Computed values

At the MACE-MPA-0 (a learned potential that was trained on PBE), at its own relaxed structure and not DFT's level, pyrite-type NiSe2 in Pa-3 shows a cell volume V (12 atoms) of 208.1 Å³.
At the r²SCAN level, In3Ga2AlSb6 in Pmm2 shows a cell volume V (Z = 1) of 384.1 Å³.
At the r2SCAN+rVV10 level, YPd3Al2 in P63/mmc shows a cell volume V of 203.9 Å³ and a number of atoms in the cell of 12.
At the r2SCAN+U+rVV10 level, LiMnO2 in Cmc21 shows a cell volume V of 147.5 Å³ and a number of formula units Z of 4.
According to r²SCAN, Y3CuZn2 in P4/mmm has a cell volume V of 132.1 Å³, a number of atoms in the cell of 6 and a volume per atom of 22.01 Å³.
According to r2SCAN+D3(BJ)-ATM, Zn3CdS4 in P63mc has a cell volume V of 331.1 Å³ and a number of atoms in the cell of 16.
At the GGA-PBEsol level, Sr2SiGeF2 in Cm shows a cell volume V of 241.5 Å³, a number of atoms in the cell of 12 and a volume per atom of 20.12 Å³.
At the SevenNet-0 (machine-learned potential) level, K5NaSe3 in P-62m shows a cell volume V (Z = 1) of 332.4 Å³.
At the r²SCAN level, Mg2Pd2Al3 in C2/m shows a cell volume V of 239.3 Å³ and a number of atoms in the cell of 14.
At the r2SCAN+U level, Rb2UBr5F in Cm shows a cell volume V (18 atoms) of 651.6 Å³.
At the MACE-MPA-0 (machine-learned potential) level, B2 NiAl in Pm-3m shows a cell volume V of 24.00 Å³ and a number of atoms in the cell of 2.
According to r²SCAN, MgNi6As2P2 in Amm2 has a cell volume V of 275.0 Å³ and a number of atoms in the cell of 22.
According to PET-OMat-S (machine-learned potential), Zn3SiGe2C3S3 in P31m has a cell volume V (Z = 1) of 181.5 Å³.
According to r2SCAN+rVV10, Pb2SnSSe2 in P-3m1 has a cell volume V (6 atoms) of 164.0 Å³.
At the optB88-vdW level, CsNaZrF6 in P312 shows a cell volume V (Z = 1) of 190.1 Å³.
According to GGA-PBEsol, Pb2ZnSnTe4 in R3m has a cell volume V (hexagonal axes, 24 atoms) of 719.0 Å³ and a volume per atom of 29.96 Å³.